Simulation summary

* MnNiCuGa (F-43m): DFT-r2SCAN net magnetic moment μ 1.0 μB per atom